Ta₂W₃Ti₂ (R3̄m), with the lattice vectors of Ta₂W₃Mo₂ by SCAN+rVV10 => electronic DOS in a window of about ±0.2 eV centered on the Fermi energy 1.156 states/eV per atom